With r²SCAN+rVV10, we obtain for orthorhombic In$_4$ICl$_3$ [Cmmm] an electron density-of-states effective mass of 0.32 m_e, an effective density of states in the conduction band at 300 K of 4.6e+18 cm⁻³, a gap to the next-higher conduction band of 0.28 eV, an effective hole mass of 0.28 m_e, a valence band DOS mass of 0.33 m_e and a hole effective density of states (Nv) at 300 K of 4.7e+18 cm⁻³.

With r²SCAN, we obtain for monoclinic Na$_2$CN$_2$ (sodium carbodiimide) [C2/m] an electron density-of-states effective mass of 0.70 m_e, an effective density of states in the conduction band at 300 K of 1.5e+19 cm⁻³, a gap to the next-higher conduction band of 3.00 eV, an effective hole mass of 3.5 m_e, a valence band DOS mass of 3.7 m_e and a hole effective density of states (Nv) at 300 K of 1.8e+20 cm⁻³.

With r²SCAN+rVV10, we obtain for monoclinic Cs$_2$GeTeS$_2$ [C2/m] an electron density-of-states effective mass of 2.1 m_e, an effective density of states in the conduction band at 300 K of 7.6e+19 cm⁻³, a gap to the next-higher conduction band of 0.34 eV, an effective hole mass of 1.1 m_e, a valence band DOS mass of 1.2 m_e and a hole effective density of states (Nv) at 300 K of 3.5e+19 cm⁻³.

With r²SCAN+U, we obtain for Ni2Mn3Fe(PO4)6 [P1] an electron density-of-states effective mass of 2.0 m_e, an effective density of states in the conduction band at 300 K of 7.1e+19 cm⁻³, an energy distance to the next-lowest conduction band with the same spin orientation of 0.40 eV, an opposite-spin CB edge relative to the overall CB minimum of 0.38 eV, an effective hole mass of 3.3 m_e and a valence band DOS mass of 3.8 m_e.